Computed values

## monoclinic Sc$_{2}$HgCu$_{2}$S$_{5}$ (Cm, #8)
PBEsol results
unit cell volume (Z = 2): 425.9 Å³

## orthorhombic ordered PbGe$_{0.4}$Si$_{0.6}$ (Imm2, #44)
LDA results
unit cell volume (20 atoms): 558.7 Å³
volume per atom: 27.94 Å³

## monoclinic diantimony trisulfide (Sb$_{2}$S$_{3}$) (C2/m, #12)
LDA results
unit cell volume (Z = 4): 457.3 Å³
volume per atom: 22.86 Å³

## hexagonal antimony(III) iodide (SbI$_{3}$) (P6$_{3}$, #173)
PBEsol results
unit cell volume (Z = 2): 316.3 Å³

## KZnSb (P-6m2)
LDA results
unit cell volume (Z = 1): 87.88 Å³

## monoclinic NbIBr$_{3}$ (C2/m, #12)
r2SCAN results
unit cell volume (20 atoms): 673.2 Å³

## orthorhombic InCd$_{3}$La$_{6}$ (Pmm2, #25)
vdW-DF-cx results
unit cell volume (Z = 1): 306.3 Å³
volume per atom: 30.63 Å³

## trigonal Ge$_{3}$C (P-3m1, #164)
HSE12s results
unit cell volume (8 atoms): 135.8 Å³

## orthorhombic MnV (Imma, #74)
PET-OMat-S (machine-learned potential) results
unit cell volume (8 atoms): 95.14 Å³

## monoclinic ZnMgCd$_{4}$Se$_{5}$Te (Cm, #8)
LDA results
unit cell volume: 654.2 Å³
number of formula units Z: 2

## hexagonal Fe$_{3}$Hf$_{2}$Si (P6$_{3}$/mmc, #194)
r2SCAN results
unit cell volume (12 atoms): 169.9 Å³
volume per atom: 14.16 Å³

## B2 MoW
PBE results
unit cell volume: 31.94 Å³
number of formula units Z: 1

## rhombohedral Al$_{3}$InO$_{6}$ (R-3, #148)
r2SCAN results
unit cell volume (hexagonal axes): 301.4 Å³
number of formula units Z: 3
volume per atom: 10.05 Å³

## monoclinic SnTaHfSe$_{6}$ (Cm, #8)
rev-vdW-DF2 results
unit cell volume (Z = 2): 444.0 Å³

## AlB2 (P6/mmm)
PBEsol results
unit cell volume: 25.37 Å³
number of formula units Z: 1

## tetragonal aluminium orthophosphate (AlPO$_{4}$) (I-42m, #121)
r2SCAN+D3(BJ) results
unit cell volume: 140.5 Å³
number of formula units Z: 2

## α-caesium perrhenate
r2SCAN results
unit cell volume (Z = 4): 515.5 Å³
volume per atom: 21.48 Å³

## monoclinic CoSr$_{2}$TeO$_{6}$ (P2$_{1}$/c, #14)
r2SCAN results
unit cell volume: 251.2 Å³
number of formula units Z: 2

## tetragonal V$_{2}$O$_{2}$Se (I4$_{1}$md, #109)
PBEsol results
unit cell volume (Z = 4): 286.5 Å³

## monoclinic Bi$_{4}$PO$_{4}$I (C2/m, #12)
SevenNet-0 (machine-learned potential) results
unit cell volume: 395.5 Å³
number of formula units Z: 2

## theta-aluminum(III) oxide
PBE+D3 results
unit cell volume (Z = 4): 190.0 Å³

## HfZr3O8 (I-42m)
r2SCAN+rVV10 results
unit cell volume: 267.5 Å³
number of formula units Z: 2

## orthorhombic Mg$_{6}$S$_{3}$SeTe$_{2}$ (Pmm2, #25)
PBEsol results
unit cell volume: 316.2 Å³
number of formula units Z: 1
volume per atom: 26.35 Å³

## Cu2MnSbS4 (I-42m)
r2SCAN results
unit cell volume (16 atoms): 332.3 Å³

## hexagonal GaRh$_{2}$Pa (P6$_{3}$/mmc, #194)
r2SCAN results
unit cell volume (8 atoms): 142.1 Å³
volume per atom: 17.76 Å³

## Pd7AlGe2 (I4/mmm)
BEEF-vdW results
unit cell volume: 327.5 Å³
number of atoms in the cell: 20
volume per atom: 16.38 Å³

## tetragonal NbTeF$_{2}$ (P4/mmm, #123)
LDA results
unit cell volume (Z = 1): 84.48 Å³

## orthorhombic Mg$_{2}$Sr$_{2}$SiGe (Pmc2$_{1}$, #26)
PBEsol results
unit cell volume: 298.6 Å³
number of formula units Z: 2
volume per atom: 24.88 Å³

## W3MoS8 (Pmm2)
PBE+D3(BJ) results
unit cell volume (12 atoms): 208.9 Å³

## monoclinic nickelic oxide (Ni$_{2}$O$_{3}$) (C2/m, #12)
r2SCAN+U results
unit cell volume: 809.6 Å³
number of formula units Z: 16
volume per atom: 10.12 Å³

## hexagonal Cu$_{5}$Au (P-62m, #189)
EAM (force field) results
unit cell volume: 76.71 Å³
number of formula units Z: 1

## CuHP2O6 (C2/c)
r2SCAN+rVV10 results
unit cell volume: 455.6 Å³
number of formula units Z: 4
volume per atom: 11.39 Å³